According to HSEsol, pyrochlore lutetium stannate has a magnetic moment per formula unit of 0.00 μB.

According to r²SCAN, GaInLi2S4 (Pc) has a magnetic moment per formula unit of 0.00 μB.

According to HSE, Ni5Ir (C2/m) has a magnetic moment per formula unit of 5.59 μB.

At the r²SCAN level, CoSr3N3 (P6_3/m) (remark: the magnetic order is undecided) shows a magnetic moment per formula unit of 0.00 μB.

According to OFR2, Ti2RuFe2IrZnGa (I212121) (remark: another spin order may be lower) has a magnetic moment per formula unit of 1.70 μB.

At the HSE06+D3 level, SnIn2S (I-42d) shows a magnetic moment per formula unit of 0.00 μB.

At the r2SCAN+U level, Ni5Li6O10 (P-1) shows a magnetic moment per formula unit of 6.00 μB.

According to LDA, L12 MnNi3 (Pm-3m) has a magnetic moment per formula unit of 4.43 μB.

At the r²SCAN level, thallium tetrafluoroborate (Pnma) shows a magnetic moment per formula unit of 0.00 μB.

At the r²SCAN level, Ba2YTaO6 (I4/m) shows a magnetic moment per formula unit of 0.00 μB.

At the r2SCAN+U level, VSO4 (Cmcm) shows a magnetic moment per formula unit of 0.00 μB.

According to r²SCAN, MnZrSb (P4/nmm) has a magnetic moment per formula unit of 0.00 μB.